DFT results

Calculations on Ca2AlVO6 [C2/m] with r2SCAN yield a Fröhlich α (holes) of 2.77, a hole polaron binding energy of 245 meV, a m_pol (holes) of 3.5 m₀ and a mean longitudinal optical phonon energy of 85 meV.
With r2SCAN+rVV10 and r2SCAN, we obtain for orthorhombic BaSr2Te3 [Immm, orthorhombic] a Fröhlich α (holes) of 1.80, a hole polaron binding energy of 35 meV, a m_pol (holes) of 0.79 m₀ and a mean longitudinal optical phonon energy of 19 meV.
With r2SCAN, we obtain for La3O3S [R-3] a Fröhlich α (holes) of 2.51, a hole polaron binding energy of 129 meV and a mean longitudinal optical phonon energy of 50 meV.
With r2SCAN+rVV10 and r2SCAN, we obtain for orthorhombic Cu3NbTe2Se2 [Cmm2, orthorhombic] a Fröhlich α (holes) of 0.073, a hole polaron binding energy of 1.8 meV, a m_pol (holes) of 0.45 m₀ and a mean longitudinal optical phonon energy of 24 meV.
Calculations on monoclinic Sb2SeS2 [C2/m, monoclinic] with r2SCAN+rVV10 and r2SCAN yield a Fröhlich α (holes) of 1.23, a hole polaron binding energy of 26 meV, a m_pol (holes) of 0.59 m₀ and a mean longitudinal optical phonon energy of 21 meV.
With r2SCAN, we obtain for monoclinic Na2CdGe2S6 [Cc, monoclinic] a Fröhlich α (holes) of 2.73, a hole polaron binding energy of 85 meV, a m_pol (holes) of 2.4 m₀ and a mean longitudinal optical phonon energy of 30 meV.
Calculations on Sr2H3I [P-3m1] with r2SCAN yield a Fröhlich α (holes) of 1.54, a hole polaron binding energy of 108 meV and a mean longitudinal optical phonon energy of 71 meV.
With r2SCAN, we obtain for triclinic ScSeS [P-1, triclinic] a Fröhlich α (holes) of 0.828, a hole polaron binding energy of 29 meV, a m_pol (holes) of 0.47 m₀ and a mean longitudinal optical phonon energy of 35 meV.
Calculations on tetragonal La4Si2O7Se3 [I4_1/amd, tetragonal] with r2SCAN yield a Fröhlich α (holes) of 2.99, a hole polaron binding energy of 119 meV, a m_pol (holes) of 2.2 m₀ and a mean longitudinal optical phonon energy of 38 meV.
With r2SCAN+rVV10 and r2SCAN, we obtain for rhombohedral Ga7Te10 [R32, rhombohedral] a Fröhlich α (holes) of 1.07, a hole polaron binding energy of 22 meV, a m_pol (holes) of 2.6 m₀ and a mean longitudinal optical phonon energy of 20 meV.
With r2SCAN+rVV10 and r2SCAN, we obtain for hexagonal molybdenum disulfide (MoS2) [P-6m2, hexagonal] a Fröhlich α (holes) of 0.010, a hole polaron binding energy of 0.50 meV, a m_pol (holes) of 0.85 m₀ and a mean longitudinal optical phonon energy of 49 meV.
With r2SCAN+rVV10 and r2SCAN, we obtain for monoclinic BaV2F12 [C2, monoclinic] a Fröhlich α (holes) of 16.2 and a mean longitudinal optical phonon energy of 42 meV.